| formula | symmetry | functional | unit-cell volume (Z = 4) [Å³] |
|---|---|---|---|
| orthorhombic Au2Cu | Cmcm, #63 | SevenNet-l3i5 (machine-learned potential) | 194.1 |